First-principles data

intermetallic Ag<sub>2</sub>AuZn<sub>6</sub> (C2/m, no. 12) | DFT (r2SCAN) | resistivity times mean free path along worst axis: 10.4 ×10⁻¹⁶ Ω m²
intermetallic LaIrGa (Pnma, no. 62) | DFT (r2SCAN) | resistivity times mean free path along worst axis: 34.3 ×10⁻¹⁶ Ω m²
intermetallic Sc<sub>2</sub>Co<sub>3</sub>Ru (R-3m, no. 166) | DFT (r2SCAN) | resistivity times mean free path along worst axis: 16.9 ×10⁻¹⁶ Ω m² | spin polarisation of current: 21 %
Zr2GaSi (Amm2) | DFT (r2SCAN) | resistivity times mean free path along worst axis: 29.5 ×10⁻¹⁶ Ω m²
vanadium gallium nitride (V<sub>2</sub>GaN) (R3m, no. 160) | DFT (r2SCAN) | resistivity times mean free path along worst axis: 25.4 ×10⁻¹⁶ Ω m²
intermetallic Y<sub>5</sub>PtAg<sub>2</sub> (Pbam, no. 55) | DFT (r2SCAN) | resistivity times mean free path along worst axis: 49.1 ×10⁻¹⁶ Ω m²
gold zinc germanide (Au<sub>6</sub>ZnGe<sub>2</sub>) (C2/m, no. 12) | DFT (r2SCAN) | resistivity times mean free path along worst axis: 13.6 ×10⁻¹⁶ Ω m²
silver nickel neptunium oxide (Ag<sub>2</sub>NiNpO<sub>6</sub>) (R-3, no. 148) | r2SCAN+U | resistivity times mean free path along worst axis: 94.6 ×10⁻¹⁶ Ω m² | spin polarisation of current: 100 %
zirconium iron copper phosphide (Zr<sub>3</sub>Fe<sub>2</sub>Cu<sub>2</sub>P<sub>4</sub>) (P-3m1, no. 164) | DFT (r2SCAN) | resistivity times mean free path along worst axis: 36.3 ×10⁻¹⁶ Ω m²
intermetallic Mg<sub>8</sub>RhAu<sub>2</sub> (C2/m, no. 12) | DFT (r2SCAN) | resistivity times mean free path along worst axis: 17.6 ×10⁻¹⁶ Ω m²
titanium chromium germanide (TiCrGe) (P-62m, no. 189) | DFT (r2SCAN) | resistivity times mean free path along worst axis: 78.0 ×10⁻¹⁶ Ω m² | spin polarisation of current: 49 %
zirconium cobalt germanide (Zr<sub>2</sub>CoGe<sub>2</sub>) (C2/m, no. 12) | DFT (r2SCAN) | resistivity times mean free path along worst axis: 56.2 ×10⁻¹⁶ Ω m²